Calculated properties

Calculations on CsBiSb in C2/m (temperature: 600, bands: hse06, carriers: holes, doping: 19) with AMSET without the carriers' screening of phonons (r2SCAN's bands fitted to HSE06's, with spin-orbit coupling) yield a mobility of holes at 600 K by AMSET of 14 cm²/(V s), a mobility of holes at 600 K by AMSET along the second-best axis of 11 cm²/(V s), a share of polar phonons in the pure crystal's scattering of holes at 600 K of 97 %, a rate at which polar phonons scatter holes in the pure crystal at 600 K of 189.2 per ps, a mobility with 10¹⁹ holes per cm³ at 600 K by AMSET of 12 cm²/(V s) and a conductivity with 10¹⁹ holes per cm³ at 600 K by AMSET of 20 S/cm. Calculations on C20H10N4O4 in Cmce with r2SCAN+rVV10 yield a field gradient Vzz (O) of -15.5 ×10²¹ V/m², a field gradient's asymmetry (O) of 0.09, a quadrupole coupling size (O) of 9.59 MHz and a highest NQR line (O) of 2.87 MHz. Calculations on BaPt4Cd in F-43m (+2% biaxial strain in the (001) plane) with AM05 yield a density of states within about 0.2 eV of the Fermi level of 0.758 states/eV per atom, an energy relative to the unstrained cell of 8.169 meV/atom and a mean in-plane stress, positive in tension of 3.378 GPa. Calculations on Na₂MnGeBr₆ in R3, No. 146 with r2SCAN+U+rVV10 yield a mean Bader basin volume (Na) of 9.5 Å³, a mean Bader basin volume (Mn) of 12.5 Å³, a mean Bader basin volume (Ge) of 17.9 Å³ and a mean Bader basin volume (Br) of 37.7 Å³. With r2SCAN+U, we obtain for Pu(HSO₄)₂(SO₄) in P-1, No. 2 an electrons per atom (filled shells, S 3p) of 1.2, a band centre from the valence band top (filled shells, S 3p) of -6.42 eV, an electrons per atom (filled shells, O 2p) of 4.8 and a band centre from the valence band top (filled shells, O 2p) of -3.12 eV. With r2SCAN, we obtain for the (11-20) surface of Al2B2P3Sb in R3m (7.3 Å film) a surface electron affinity of 4.4 eV. Calculations on WFe₂Ni in I-4m2, No. 119 with r2SCAN+SOC yield a magnetic anisotropy constant of 3.98 MJ/m³, a magnetic anisotropy energy of 0.60 meV per magnetic atom, a magnetic anisotropy field of 13 T, a magnetic hardness parameter of 2.80, a bound on the energy product of 127 kJ/m³ and a spin magnetisation of 0.80 T. Calculations on BaNi2Bi2 in C2/m with r2SCAN yield an elastic constant (C11) of 72.0 GPa, an elastic constant (C12) of 27.6 GPa, an elastic constant (C13) of 38.9 GPa, an elastic constant (C22) of 104 GPa, an elastic constant (C23) of 60.8 GPa and an elastic constant (C33) of 88.6 GPa. Calculations on the Sc vacancy (VSc) in AgScP₂S₆ in P-31c, No. 163 with HSE06 (remark: further charges may be stable) yield a transition level above valence band (0/-1) of 0.78 eV, a transition level below conduction band (0/-1) of 2.18 eV, a transition level above valence band (-2/-3) of 1.96 eV and a transition level below conduction band (-2/-3) of 1.00 eV. With r2SCAN with HSE06 band edges, we obtain for O vacancy in InGa7O12 in P-1 (site 2i at 0.06 0.27 0.04, in the growth that favours it most) (remark: further charges may be stable) a formation energy with Fermi level at valence band top (charge +2) of -3.78 eV, a formation energy with Fermi level at valence band top (charge +1) of -1.01 eV and a formation energy with Fermi level at valence band top (charge 0) of 1.26 eV. With r2SCAN, we obtain for CuBSe₂ in C2/m, No. 12 (temperature: 600 K) a median free path (heat carriers) of 2.7 nm, a median speed (heat carriers) of 1.9 km/s and a median lifetime (heat carriers) of 1.5 ps. With PBEsol, we obtain for ZrMo in P4/nmm a volume of 18 Å³/atom. With r2SCAN, we obtain for MgZnPdO4 in Imma a shear modulus of 66.8 GPa, a Young's modulus of 176 GPa, a Poisson ratio of 0.32, a density of 5.71 g/cm³, a hydrostatic bulk modulus of 159 GPa and a universal anisotropy index of 0.40. With r2SCAN, we obtain for GeSiO₄ in P3₁21, No. 152 (remark: signs depend on the cell's orientation) an ions' part of the Pockels coefficient (r11) of -0.10 pm/V and an ions' part of the Pockels coefficient (r41) of -0.20 pm/V. Calculations on K₂Cu₅(OH)₄Cl₈·2H₂O in Pc, No. 7 with r2SCAN yield an energy above hull of 0.0 meV/atom, a cohesive energy of 3.41 eV/atom and a density of 2.92 g/cm³. Calculations on melilite-type Pr₂Be₂GeO₇ (temperature: 600 K) with r2SCAN yield a frequency below which heat is carried (50%) of 56 cm-1 and a frequency below which heat is carried (90%) of 148 cm-1.